DFT results

| Crystal | Symmetry | Case | Method | Remark | Surface energy γ [J/m^2] |
|---|---|---|---|---|---|
| cubic Ti-W-In compound Ti₂WIn(110) surface | Fm3̄m | - | r²SCAN | - | 2.05 |
| monoclinic Li₆Sn₄S₅ (lithium tin sulfide) | C2/m | (510) face | r2SCAN+rVV10 | - | 0.43 |
| triclinic SiPF₇(010) surface | P1 | - | r2SCAN+rVV10 | - | 0.11 |
| tetragonal Y₂ScMgO (yttrium scandium magnesium oxide) | P4/mmm | (110) face, top layer a half layer of Y, then ScMgO | r²SCAN | - | 1.35 |
| orthorhombic Rh-Bi compound RhBi₃(101) surface | Pnma | top layer Bi, then Bi, Bi and Bi | r2SCAN+rVV10 | - | 0.41 |
| orthorhombic Zn₂TiO₄ (zinc orthotitanate) | Imma | (101) face | r²SCAN | - | 1.10 |
| rhombohedral La-Y-Al compound LaY₄Al₂(101̄1) surface | R3̄m | 9.0 Å slab | GGA-PBEsol | - | 1.20 |
| HfCoAl2 | Cmcm | (010) surface, no spin | r²SCAN | - | 2.14 |
| orthorhombic Rb-Cd-In-Bi compound RbCdInBi₂(041) surface | Cmme | - | r²SCAN | - | 0.31 |
| C14 MgCo2 | P63/mmc | (10-12) surface | r²SCAN | - | 1.81 |
| cubic Mo₃Zn₃N (molybdenum zinc nitride) | Fd3̄m | (110) face | r²SCAN | - | 2.20 |
| orthorhombic ZrSnS₄ (zirconium tin sulfide) | Imma | (110) face, 5.1 Å slab | rSCAN | doubtful: it includes the strain energy of another functional's geometry | 0.40 |
| rhombohedral Ca-Pd-Au compound CaPd₃Au₂(0001) surface | R3̄m | 14.0 Å slab | r²SCAN | - | 1.10 |
| Pb2SbBr | R-3m | (10-17) surface | r2SCAN+rVV10 | - | 0.38 |
| tetragonal Gd-Cu-Ga compound GdCuGa₃(100) surface | I4mm | 8.2 Å slab | PET-OMat-S (machine-learned potential) | - | 1.04 |
| orthorhombic CrSbSe₃ (chromium antimony triselenide) | Pnma | (101) face, top layer Sb, then a half layer of Se and Se | r2SCAN+rVV10 | - | 0.45 |
| orthorhombic Ti₃NSe(110) surface | Cmcm | 6.1 Å slab | HSE | doubtful: it includes the strain energy of another functional's geometry | 1.63 |
| tetragonal Sc-Zr-Ta-Os compound Sc₂ZrTaOs₄(103) surface | P4/mmm | - | r²SCAN | - | 3.02 |
| SrMg3Zn12Te16 | I-4m2 | (114) surface | r²SCAN | - | 0.28 |
| wurtzite beryllium telluride(101̄0) surface | - | - | r²SCAN | - | 0.40 |
| tetragonal V-Co-Al compound VCoAl₂(001) surface | P4/mmm | - | r²SCAN | - | 2.29 |
| orthorhombic AsPO₄(011) surface | Pnma | top layer As, then O | r2SCAN+rVV10 | - | 0.67 |
| trigonal Fe-Co-Ni compound Fe₂CoNi₃(101̄0) surface | P3̄m1 | 4.3 Å slab | MACE-MPA-0 (machine-learned potential) | - | 2.20 |
| rhombohedral Hg (mercury) | R3̄m | (022̄1) face | r²SCAN | - | 0.27 |
| hexagonal TiNiSn (titanium nickel tin) | P6₃mc | (0001) face, spin polarization neglected | r²SCAN | - | 1.63 |
| Sn2Se3 | Pnma | (001) surface, 7.1 Å film | r²SCAN | - | 0.08 |
| orthorhombic Co₃B (tricobalt boride) | Cmcm | (010) face | r²SCAN | - | 2.45 |
| orthorhombic Nb₅Ni₂B₅ (niobium nickel boride) | Cmcm | (011) face, spin polarization neglected | r²SCAN | - | 3.39 |
| CaNi4In6 | I-42m | (112) surface, no spin | r²SCAN | - | 1.13 |
| orthorhombic Sr₅Nb₅O₁₇ (strontium niobium oxide) | Pnnm | (100) face, top layer 3 O (out of 5 O), then 2 O (out of 5 O), O, Sr, Nb, Sr₃Nb₃O₅, Nb, Sr, O and 5 O | r²SCAN | - | 1.24 |
| τ-Ti₃Ni₂₀B₆(110) surface | - | spin polarization neglected | r²SCAN | - | 2.71 |
| tetragonal CuCrSnS₄ (copper chromium tin sulfide) | P4₁22 | (001) face | r²SCAN | - | 0.62 |